First-principles data

Within PBEsol, tetragonal tantalum trialuminide (TaAl3) [P4/mmm] is found to have an entropy at 298.15 K of 113.92 J/(mol K).